Calculated properties

ZrS [P4/nmm], Zr 3d5/2 core level; HSE06; Fermi-level-referenced binding energy (BE) 178.68 eV
Ti<sub>3</sub>Se<sub>4</sub> [P6<sub>3</sub>/m], Se 3d, reference: 2H-NbSe2, in space group 194; r2SCAN; Fermi-level-referenced binding energy (BE) 54.16 eV; core-level ΔE<sub>b</sub> 1.06 eV; initial-state contribution to the core-level shift 0.84 eV; screening contribution to the core-level shift 0.22 eV
Ti<sub>5</sub>Al<sub>2</sub>C<sub>3</sub> MAX phase, C 1s, reference: graphite, in space group 194; r2SCAN; Fermi-level-referenced binding energy (BE) 281.57 eV; core-level ΔE<sub>b</sub> -2.83 eV; initial-state contribution to the core-level shift -1.62 eV; screening contribution to the core-level shift -1.20 eV
BiIn2S4 [Imma], S 2p3/2 core level; HSE06; Fermi-level-referenced binding energy (BE) 161.80 eV
Ta<sub>2</sub>Si [I4/mcm], Ta 4f, reference: tantalum, in space group 229; r2SCAN; Fermi-level-referenced binding energy (BE) 22.54 eV; core-level ΔE<sub>b</sub> 0.94 eV; initial-state contribution to the core-level shift 0.87 eV; screening contribution to the core-level shift 0.08 eV
SrSi2 [P4332], Si 2p core level, reference: silicon, in space group 227; r2SCAN; Fermi-level-referenced binding energy (BE) 99.02 eV; core-level ΔE<sub>b</sub> 0.23 eV; initial-state contribution to the core-level shift 0.60 eV; screening contribution to the core-level shift -0.38 eV
mayenite electride (Ca<sub>6</sub>Al<sub>7</sub>O<sub>16</sub>), Ca 2p, reference: calcium, in space group 225; r2SCAN; Fermi-level-referenced binding energy (BE) 346.99 eV; core-level ΔE<sub>b</sub> 0.79 eV; initial-state contribution to the core-level shift -0.14 eV; screening contribution to the core-level shift 0.94 eV
monoclinic Ta<sub>6</sub>S, S 2p, reference: 2H-TaS2, in space group 194; r2SCAN; Fermi-level-referenced binding energy (BE) 163.62 eV; core-level ΔE<sub>b</sub> 2.81 eV; initial-state contribution to the core-level shift 2.60 eV; screening contribution to the core-level shift 0.21 eV
Bi<sub>8</sub>Se<sub>9</sub> [R-3m], Se 3d, reference: 2H-NbSe2, in space group 194; r2SCAN; Fermi-level-referenced binding energy (BE) 54.11 eV; core-level ΔE<sub>b</sub> 1.01 eV; initial-state contribution to the core-level shift 0.90 eV; screening contribution to the core-level shift 0.11 eV
FeB-type TiSi [Pnma], Si 2p core level, reference: silicon, in space group 227; r2SCAN; Fermi-level-referenced binding energy (BE) 98.67 eV; core-level ΔE<sub>b</sub> -0.12 eV; initial-state contribution to the core-level shift 0.10 eV; screening contribution to the core-level shift -0.22 eV
fluorite-type PtIn<sub>2</sub>, In 3d5/2; HSE06; Fermi-level-referenced binding energy (BE) 441.25 eV
YCuSi [P6<sub>3</sub>/mmc], Si 2p3/2; HSE06; Fermi-level-referenced binding energy (BE) 98.30 eV